DFT results

Compound; Space group; System; Functional; Formation energy of V_O at midgap in the O-poor limit [eV]
monoclinic LaTaO4; P21/c; O vacancy; the study of a defect (r²SCAN, against HSE06's band edges); -1.41